Simulation summary

| Compound | Space group | Case | Theory | Result | measured |
|---|---|---|---|---|---|
| K12VO3(O2)(PO4)3 | P1 | spin-paired calculation | r²SCAN | ρ 2.64 g/cm3; crystal binding energy relative to isolated atoms 4.52 eV/atom | - |
| V3O5 | Cmc21 | - | r2SCAN+U | ρ 4.30 g/cm3; signed distance to the hull of all other phases (positive above) 17 meV per atom | V3O5 (P2/c): density = 4.73 g/cm³ |
| Mn3O5 | C2/m | - | r2SCAN+U | ρ 4.49 g/cm3; signed distance to the hull of all other phases (positive above) 97 meV per atom; N(E_F) 0.13 per eV per atom | - |
| CsAu | Pnma | - | r2SCAN+rVV10 | ρ 7.18 g/cm3; crystal binding energy relative to isolated atoms 2.62 eV/atom | CsAu (CsCl type, Pm-3m): density = 7.065 g/cm³ |
| BaIn2O4 | P21/m | - | r²SCAN | ρ 6.22 g/cm3; signed distance to the hull of all other phases (positive above) -18 meV per atom; crystal binding energy relative to isolated atoms 4.77 eV/atom | - |
| Cs2RbYF6 | P-1 | - | r²SCAN | ρ 3.69 g/cm3; signed distance to the hull of all other phases (positive above) 22 meV per atom; crystal binding energy relative to isolated atoms 4.70 eV/atom | - |
| Hf2Pd3 | P4/mmm | - | r²SCAN | ρ 12.45 g/cm3; signed distance to the hull of all other phases (positive above) 97 meV per atom; crystal binding energy relative to isolated atoms 5.68 eV/atom; N(E_F) 0.51 per eV per atom | - |
| ScTaS2 | P-6m2 | - | r²SCAN | ρ 7.36 g/cm3; crystal binding energy relative to isolated atoms 5.93 eV/atom; N(E_F) 0.195 per eV per atom | - |
| Mg3NiO4 | P4/mmm | - | r2SCAN+U+rVV10 | ρ 4.41 g/cm3; signed distance to the hull of all other phases (positive above) 5 meV per atom | - |
| BaFeN2 | Cmce | - | r²SCAN | ρ 5.81 g/cm3; signed distance to the hull of all other phases (positive above) -18 meV per atom; crystal binding energy relative to isolated atoms 4.65 eV/atom | - |
| Mo2MnB4 | Immm | - | r²SCAN | ρ 7.31 g/cm3; signed distance to the hull of all other phases (positive above) 98 meV per atom; crystal binding energy relative to isolated atoms 5.99 eV/atom; N(E_F) 0.36 per eV per atom | - |
| Gd2MgAl2 | P4/mbm | - | r²SCAN | ρ 5.19 g/cm3; signed distance to the hull of all other phases (positive above) 50 meV per atom; crystal binding energy relative to isolated atoms 3.73 eV/atom; N(E_F) 0.59 per eV per atom | - |